{"formula": "hexagonal LiCdBO₃", "xc": "r2SCAN", "computed band gap [eV]": 2.74}
{"formula": "MgGa₂", "sg": "Cmcm", "xc": "r2SCAN", "computed band gap [eV]": 0.00}
{"formula": "ScTiAs₂", "sg": "R3̄m", "xc": "r2SCAN", "density [g/cm³]": 5.36, "energy above competing phases [meV/atom]": 52, "cohesive energy [eV/atom]": 4.89, "states at Fermi level [per eV per atom]": 0.48}
{"formula": "ScF₃", "sg": "Pm3̄m", "xc": "PBE", "remark": "doubtful", "hole mass (harmonic mean over directions) [m_e]": 3.839}
{"formula": "AgLa2SCl5", "sg": "Pm", "case": "temperature: 300", "xc": "Boltzmann equation in PET-MAD, on a structure that the potential relaxed and DFT didn't", "share of the lattice thermal conductivity that is tunnelling between modes at 300 K by the Boltzmann equation in a learned potential [%]": 26, "share of the heat-carrying phonons' scattering that is by four-phonon collisions at 300 K by the Boltzmann equation in a learned potential [%]": 13, "free path beyond which half of the heat is carried at 300 K by the Boltzmann equation in a learned potential [nm]": 7.4}
{"formula": "Al2NP", "sg": "P3m1", "xc": "PET-OMAD-S (machine-learned potential)", "bulk modulus [GPa]": 111}
{"formula": "LaRh3CuP", "sg": "P-6m2", "xc": "r2SCAN", "density [g/cm³]": 9.18, "cohesive energy [eV/atom]": 5.35, "states at Fermi level [per eV per atom]": 0.547}
{"formula": "ZrNi4Sn", "sg": "F-43m", "xc": "r2SCAN", "density [g/cm³]": 9.11, "energy above competing phases [meV/atom]": 29, "cohesive energy [eV/atom]": 4.95, "states at Fermi level [per eV per atom]": 0.83}
{"formula": "Sb2GaP2As", "sg": "Cm", "case": "sheet, 1 layer", "xc": "PBE+D3(BJ)", "mean distance to the nearest neighbour [Å]": 2.476, "height between the outermost atoms [Å]": 8.367, "lattice constant a [Å]": 3.803, "lattice constant b [Å]": 17.01}
{"formula": "K₄MgZnSn₂", "sg": "Pmma", "xc": "HSE06", "computed band gap [eV]": 0.53}
{"formula": "LiBO₂", "sg": "C2", "xc": "r2SCAN+rVV10", "density [g/cm³]": 2.62, "cohesive energy [eV/atom]": 5.94, "experiment": "LiBO2 (P21/c): density 2.18 g/cm³"}
{"formula": "SrLa₂FeO₅", "sg": "I4/mcm", "xc": "PBE", "largest atomic moment [μB]": 3.06, "magnetisation [T]": 0.34, "size of the spin polarisation at Fermi level [%]": 100, "lead of parallel spins over the best other order [meV per magnetic atom]": 15}
{"formula": "ordered Ga₀.₅Al₀.₅N", "sg": "R3̄m", "xc": "PBEsol", "density [g/cm³]": 5.841, "mean distance to the nearest neighbour [Å]": 2.056, "lattice constant a [Å]": 2.927, "lattice constant c [Å]": 14.34, "mean distance from the Ga site to its 6 nearest neighbours [Å]": 2.098}
{"formula": "AlB2-type ZrB₂", "case": "under an applied pressure of 10 GPa", "xc": "PBEsol", "bulk modulus [GPa]": 289, "experiment": "ZrB2 (AlB2 type, P6/mmm) at ambient pressure: bulk modulus 215 GPa"}
{"formula": "Li₃SrCo₂P₃", "sg": "P4mm", "xc": "r2SCAN", "density [g/cm³]": 3.91, "cohesive energy [eV/atom]": 3.64, "states at Fermi level [per eV per atom]": 0.233}
{"formula": "Tl₂SiF₆", "sg": "Fm3̄m", "xc": "GW (G₀W₀@PBE)", "computed band gap [eV]": 7.65}